Computed values

Task: estimate the PBEsol+DMFT result for A15 IrV₃ (+3% uniaxial strain along [001]).
Answer: electronic heat capacity coefficient γ 8.448 mJ/(mol K²)

Q: What does PBEsol+DMFT give for layered perovskite O₄Sr₂V (+1% biaxial strain in the (001) plane)?
A: The electronic heat capacity coefficient γ is 37.443 mJ/(mol K²).